formula & symmetry & functional & result \\
\hline
SiGe5N8 & Pm & PET-OMat-S+D3(BJ) (machine-learned potential) & unit-cell volume 169.8 Å³; number of atoms in the cell 14; volume per atom 12.13 Å³ \\
intermetallic ZrPtIn & F-43m & PET-OMAD-S (machine-learned potential) & unit cell volume (12 atoms) 257.8 Å³ \\
yttrium scandium nitride (YSc$_5$N$_6$) & Cmmm & r2SCAN meta-GGA & unit cell volume (Z = 2) 289.2 Å³ \\
intermetallic Ba$_4$Ni$_2$Ir$_3$In & P2/m & r2SCAN meta-GGA & volume of the conventional unit cell 311.0 Å³; number of formula units Z 1 \\
intermetallic Eu$_5$Pd$_2$ & C2/c & DFT (PBEsol) & unit cell volume 825.2 Å³; number of formula units Z 4 \\
MoSi2-type Ti$_2$Zn & - & DFT (PBEsol) & cell volume V (6 atoms) 93.99 Å³ \\
intermetallic Ti$_5$VIr$_6$ & Immm & r2SCAN meta-GGA & unit cell volume 353.8 Å³; number of formula units Z 2; volume per atom 14.74 Å³ \\
lutetium niobium nitride (Lu$_2$Nb$_3$N) & P4/nmm & r2SCAN meta-GGA & unit-cell volume (24 atoms) 431.5 Å³; volume per atom 17.98 Å³ \\
IrRhIn2 & P4/mmm & r2SCAN+rVV10+SOC & unit-cell volume 65.69 Å³; number of formula units Z 1 \\
cubic perovskite lithium barium fluoride & - & DFT (PBEsol) & volume of the unit cell (5 atoms) 61.86 Å³ \\
vanadium tungsten germanide (VWGe$_4$) & P4/mmm & r2SCAN meta-GGA & volume of the conventional unit cell 88.53 Å³; number of atoms in the cell 6 \\
SrCaAgP & F-43m & AM05 & cell volume V 387.9 Å³; number of formula units Z 4 \\
sodium trifluoroberyllate & P2$_1$/c & r2SCAN+rVV10 & volume of the conventional unit cell (20 atoms) 231.2 Å³ \\
molybdenum rhenium carbide (Mo$_3$Re$_2$C$_4$) & R3m & r2SCAN meta-GGA & conventional cell volume (hexagonal axes, Z = 3) 290.8 Å³ \\
beta-mercury sulfide & F-43m & DFT (PBE) & cell volume 216.6 Å³; number of atoms in the cell 8; volume per atom 27.07 Å³ \\
nickel tungsten molybdenum sulfide (NiW$_5$Mo$_2$S$_{14}$) & P1 & r2SCAN+rVV10 & volume of the unit cell (22 atoms) 385.7 Å³; volume per atom 17.53 Å³ \\
Al$_3$InPSb$_3$ & R3m & DFT (PBEsol) & unit cell volume (hexagonal axes) 678.5 Å³; number of formula units Z 3 \\
intermetallic Pt$_2$Ni$_2$Cd$_3$Sn$_3$ & Pm & r2SCAN meta-GGA & unit cell volume 189.0 Å³; number of atoms in the cell 10; volume per atom 18.90 Å³ \\
LaP$_2$Sb & Cm & DFT (PBEsol) & unit cell volume 187.7 Å³; number of atoms in the cell 8 \\
intermetallic MgPt$_2$In & Cmcm & r2SCAN meta-GGA & unit cell volume 265.8 Å³; number of formula units Z 4 \\
indium aluminum gallium arsenide (InAl$_4$GaAs$_6$) & P3m1 & GFN1-xTB (tight binding) & volume of the conventional unit cell 271.9 Å³; number of atoms in the cell 12; volume per atom 22.66 Å³ \\
body-centered cubic strontium & - & optB88-vdW & unit cell volume 108.8 Å³; number of atoms in the cell 2 \\
silver telluride (AgTe$_3$) & Im-3m & r2SCAN+rVV10 & cell volume (Z = 2) 224.2 Å³ \\
AsGe$_5$Nb$_3$ & C2 & r2SCAN+SOC & unit-cell volume (Z = 2) 292.2 Å³ \\